Computed values

compound, symmetry, theory, unit-cell volume (Z = 2) [Å³], volume per atom [Å³]
Sc₂GaSi₂, "P4/mbm, #127", r2SCAN, 173.1, 17.31